Computed values

compound & symmetry & case & experiment & method & remark & result \\
\hline
MgZn2Se2Te & P3m1 & - & - & mBJ & - & hole mass (harmonic mean over directions) 0.380 m_e \\
lithium fluoride & Fm-3m & at 3 GPa & - & GLLB-SC & doubtful & hole mass (harmonic mean over directions) 2.778 m_e \\
Al2InN3 & P-3m1 & - & - & GGA-PBE & doubtful & hole mass (harmonic mean over directions) 0.685 m_e \\
zinc-blende beryllium telluride & - & - & - & PBE+D3(BJ) & - & hole mass (harmonic mean over directions) 0.269 m_e \\
zinc-blende ZnSe & F-43m & - & hole mass 0.6 m_e (density-of-states) & SCAN & - & hole mass (harmonic mean over directions) 0.271 m_e \\
antiperovskite Ca3NBi & Pm-3m & - & - & DFT-LDA & - & hole mass (harmonic mean over directions) 0.102 m_e \\
ScAlN2 & R3m & +1.6% uniaxial strain along [1-100] & - & LAK & - & hole mass (harmonic mean over directions) 2.169 m_e \\
GaBNP & P3m1 & +1.5% biaxial strain in the (0001) plane & - & r²SCAN & - & hole mass (harmonic mean over directions) 0.381 m_e; energy relative to the unstrained cell 7.104 meV/atom; mean in-plane stress, positive in tension 6.146 GPa \\
zinc-blende gallium monophosphide & F-43m & -0.75% biaxial strain in the (001) plane & unstrained GaP (cubic, F-43m): hole mass 0.6 m_e & GGA-PBE & - & hole mass (harmonic mean over directions) 0.194 m_e; energy relative to the unstrained cell 0.990 meV/atom; mean in-plane stress, positive in tension -1.021 GPa \\
kochkarite (PbBi4Te7) & - & - & - & PBE+D3(BJ) & - & hole mass (harmonic mean over directions) 0.075 m_e \\
NaLiAl2O4 & C2/m & - & - & PBE+D2 & doubtful & hole mass (harmonic mean over directions) 2.420 m_e \\
TiWO5 & I4mm & - & - & LDA+U & doubtful & hole mass (harmonic mean over directions) 1.459 m_e \\
rock-salt MgS & Fm-3m & - & - & vdW-DF-cx & - & hole mass (harmonic mean over directions) 0.492 m_e \\
VCoSi & F-43m & - & - & DFT-LDA & - & hole mass (harmonic mean over directions) 0.659 m_e \\
antifluorite dipotassium selenide & - & -1.5% biaxial strain in the (001) plane & - & DFT-LDA & doubtful & hole mass (harmonic mean over directions) 2.509 m_e \\
Ga2B2N3As & Pmm2 & at 2 GPa & - & DFT-LDA & - & hole mass (harmonic mean over directions) 0.928 m_e \\
B2NP & P-4m2 & - & - & MS2 & - & hole mass (harmonic mean over directions) 0.356 m_e \\
SrGaSiH & P3m1 & -2% biaxial strain in the (0001) plane & - & GGA-PBEsol & doubtful & hole mass (harmonic mean over directions) 0.792 m_e \\
MgBeSe2 & P3m1 & - & - & GGA-PBEsol & - & hole mass (harmonic mean over directions) 0.529 m_e \\
c-boron monoarsenide & - & - & - & GGA-PBE & - & hole mass (harmonic mean over directions) 0.234 m_e \\
AgNCO & R3m & on the lattice of NaNCO & - & DFT-LDA & - & hole mass (harmonic mean over directions) 1.009 m_e \\
wurtzite aluminium nitride & - & - & shear modulus 131 GPa (ceramic, average over several tests, plate impact tests), Young's modulus 350 GPa (hexagonal, ceramic, approximate), C11 410 GPa (wurtzite, 300 K), C12 148.5 GPa (single crystal, ultrasonic pulse-echo) & GGA-PBEsol & - & hole mass (harmonic mean over directions) 0.651 m_e; shear modulus (Hill average) 119.3 GPa; Young's modulus (Hill average) 299.0 GPa; elastic constant C11 379.9 GPa; elastic constant C12 137.3 GPa \\
zinc-blende BP & F-43m & - & shear modulus 136 GPa, Young's modulus 324 GPa, C11 315 GPa (cubic, single crystal, 298 K), C12 100 GPa (293 K) & GGA-PBE & - & hole mass (harmonic mean over directions) 0.282 m_e; shear modulus (Hill average) 162.2 GPa; Young's modulus (Hill average) 364.6 GPa; elastic constant C11 339.7 GPa; elastic constant C12 72.77 GPa \\
Al3PAsSb & Imm2 & - & - & TPSS & - & hole mass (harmonic mean over directions) 0.264 m_e \\